According to DFT (LDA), Pd3TeSe5 (R3) has a cell volume V (hexagonal axes, 27 atoms) of 534.8 Å³. According to DFT (r2SCAN), hexagonal Li3P has a cell volume V of 116.1 Å³ and a number of atoms in the cell of 8.